crystal  space group  case  functional  remark  net moment [μB per atom]
platinum tungsten chloride PtWCl6  C2/m, #12  -  r²SCAN+rVV10  -  0.0
Y  Fmm2, #42  -  r2SCAN  -  0.0
ordered In0.4Al0.6N  C2, #5  -  r2SCAN  -  0.0
Sr4ZnGa  P-1  -  r2SCAN  -  0.0
MnPdSeS3  Cm  -0.8% uniaxial strain along [010]  LDA  -  0.4
rubidium gold telluride RbAuTe2  P4/mbm, #127  -  r²SCAN+rVV10  -  0.0
Cs2OsOCl5  I4mm  -  r²SCAN+rVV10  -  0.0
SrMgAsF  P4/nmm  -  r²SCAN+rVV10  -  0.0
Mn-Co compound MnCo  Pmmn, #59  using the MnIr cell parameters  r2SCAN  -  0.8
rubidium mercury plutonium chloride Rb2HgPuCl6  P-1, #2  -  r²SCAN+rVV10  -  0.4
Bi8In3IrTa3AsO28  P1, #1  -  HSE06  -  0.0
potassium scandium neptunium oxide K2ScNp3O12  R-3m, #166  -  r2SCAN  -  0.0
RhNiAl  P3m1  -  MS-B86bl  doubtful  0.2
Co-Ni compound Co17Ni12  I-43m, #217  -  r2SCAN  -  1.4
cesium plutonium chloride Cs3Pu2Cl8  P-1, #2  -  r²SCAN+U  -  0.8
strontium gold indium oxide SrAuInO4  Pnna, #52  -  r2SCAN  -  0.0
magnesium palladium silicide Mg2Pd2Si  Immm, #71  -  r2SCAN  -  0.0
Ni-Pt-Cu compound NiPtCu  P4/nmm, #129  -  r2SCAN  -  0.3
thallium plutonium tantalum oxide Tl2PuTa3O12  R-3m, #166  -  r2SCAN  -  0.0
AgMnF3  Pm-3m  -  r2SCAN  -  1.0
mercury beryllium telluride Hg2BeTe3  Cmc2_1, #36  -  HSE06+D3  -  0.0
Sc-Mg-Bi compound Sc2MgBi  P4/mmm, #123  -  r2SCAN  -  0.0
francium gold protactinium telluride FrAuPaTe3  Cmcm, #63  -  r²SCAN+rVV10  -  0.0
BaNi2Zn9  I41/amd  -  r2SCAN  -  0.0